First-principles data

Calculations on BaSr2Ni [Cmcm] with r2SCAN+rVV10 yield a theoretical VBM–CBM gap of 0.0 eV. Calculations on Cu5SbCl12 [C2/m] with HSE06 hybrid DFT yield a theoretical VBM–CBM gap of 0.6 eV. With HSEsol, we obtain for Ti2Ta2N3 [I4/mmm] a theoretical VBM–CBM gap of 0.0 eV. With HSE06 hybrid DFT, we obtain for CsCuTe [P6_3/mmc] a theoretical VBM–CBM gap of 1.5 eV. With HSE06 hybrid DFT, we obtain for RbBiMo2O8 [P-3m1] a theoretical VBM–CBM gap of 4.6 eV. Calculations on Ti6MoFe [I4/mmm] with DFT-LDA yield a theoretical VBM–CBM gap of 0.0 eV. Calculations on K3Nb2AsSe11 [Cc] (on the r2SCAN+rVV10 structure) with G0W0 from HSE06 yield a theoretical VBM–CBM gap of 2.5 eV. Calculations on Ti2Se5S [Pm] with HSEsol yield a theoretical VBM–CBM gap of 0.5 eV. Calculations on HgInAsSe [R3m] with HSE06 hybrid DFT yield a theoretical VBM–CBM gap of 0.2 eV. Calculations on C12H9NO3 [P-1] with r2SCAN+rVV10 yield a theoretical VBM–CBM gap of 1.7 eV. With HSE06 hybrid DFT, we obtain for Mg2HgZnTe4 [Pmm2] (-0.8% biaxial strain in the (100) plane) a theoretical VBM–CBM gap of 1.9 eV. With HSE06 hybrid DFT, we obtain for Hg2Ge2As3P [C2] a theoretical VBM–CBM gap of 0.0 eV. With GW (G0W0 from r2SCAN), we obtain for Zn2SnO4 [Cmmm] a theoretical VBM–CBM gap of 2.8 eV. Calculations on Cd3SeS2 [Fdd2] with DD-r2SCANH with spin-orbit coupling yield a theoretical VBM–CBM gap of 2.3 eV. With r2SCAN meta-GGA, we obtain for GdPuMn2As2O2 [P4mm] a theoretical VBM–CBM gap of 0.0 eV. With r2SCAN meta-GGA, we obtain for VPd14Pt [P4/mmm] a theoretical VBM–CBM gap of 0.0 eV. With MS2, we obtain for chalcopyrite AgAlSe2 (-1.6% uniaxial strain along [110]) a theoretical VBM–CBM gap of 1.7 eV. In experiments on unstrained AgAlSe2 (chalcopyrite, I-42d), the band gap is 2.55 eV. Calculations on MgCdGe2P4 [I-4] with GLLB-SC yield a theoretical VBM–CBM gap of 2.4 eV. Calculations on chalcopyrite-type CuPN2 (-1.6% uniaxial strain along [001]) with HSE06 hybrid DFT yield a theoretical VBM–CBM gap of 3.3 eV. With DFT-LDA, we obtain for BaPtZnIn [R3m] (+0.75% uniaxial strain along [0001]) a theoretical VBM–CBM gap of 0.0 eV. Calculations on Li3ScBi2 [P-3m1] (on the lattice of Li3YBi2) with HSE06 hybrid DFT yield a theoretical VBM–CBM gap of 0.0 eV. Calculations on η6-Cu5Sn4 with r2SCAN+rVV10 yield a theoretical VBM–CBM gap of 0.0 eV. With HSE06 hybrid DFT, we obtain for CdSiN2 [I-42d] a theoretical VBM–CBM gap of 3.1 eV. Calculations on Mn11Pd21 [P4/mmm] with r2SCAN meta-GGA yield a theoretical VBM–CBM gap of 0.0 eV.